DFT results

SevenNet-0 (machine-learned potential) predicts that monoclinic CdLi2SiSe2Te2 in C2, monoclinic has a compression modulus of 27 GPa. LDA gives a sheet of TaPt2S3Se3 in Cm (2 layers) a DOS near EF (about ±0.2 eV) of 0.506 states/eV per atom. r2SCAN predicts that Pt5Ag7 in Pm has a number of electrons in occupied 5d states per Pt atom of 9.1, a normalized first moment of the occupied Pt 5d projected density of states about EF of -2.70 eV, a number of electrons in occupied 4d states per Ag atom of 9.9 and a normalized first moment of the occupied Ag 4d projected density of states about EF of -4.52 eV. r2SCAN predicts that Pt5Pd in Cmmm (+4.5% shear strain between [001] and [100]) has a mean nearest-neighbor separation of 2.718 Å, a shortest Pt–neighbor distance in the first coordination shell of 2.718 Å and a longest center-to-vertex distance in the Pt coordination polyhedron of 2.843 Å. r2SCAN gives a tetragonal ZnIr4Sc3(103) slab in P4/mmm, tetragonal a surface energy per unit area of 2.2 J m-2. r2SCAN+U predicts that hexagonal U3Rb3Ge2O13 in P-62c, hexagonal has a density of states effective mass for electrons of 7.3 m₀, an effective density of states for electrons at T = 300 K of 5e+20 cm⁻³, a ΔE to next CB (same spin) of 0.00 eV, a density of states effective mass of holes of 32 m₀, a VB effective density of states at 300 K of 4.5e+21 cm⁻³ and an energy separation to the next valence band of the same spin of 0.02 eV. r2SCAN predicts that CaLa2Mg6 in P6/mmm has a mean Ca Bader volume of 18.0 Å³, a mean La Bader volume of 32.1 Å³ and a mean Mg Bader volume of 28.3 Å³. r2SCAN gives Mg2PdPt in Fm-3m a formation energy from the elements of -0.8 eV/atom.